## Cs₂Al₂As₂O₇ (Imm2, no. 44)
r²SCAN results
elastic stiffness constant C11: 137 GPa
elastic stiffness constant C12: 27.6 GPa
elastic stiffness constant C13: 40.3 GPa
elastic stiffness constant C22: 59.5 GPa
elastic stiffness constant C23: 42.1 GPa
elastic stiffness constant C33: 68.2 GPa

## barium tetraphosphate (P1, no. 1)
r²SCAN results
elastic stiffness constant C44: 24.0 GPa
elastic stiffness constant C55: 23.8 GPa
elastic stiffness constant C66: 35.5 GPa
elastic stiffness constant C14: 5.5 GPa
elastic stiffness constant C15: 0.1 GPa
elastic stiffness constant C16: 2.6 GPa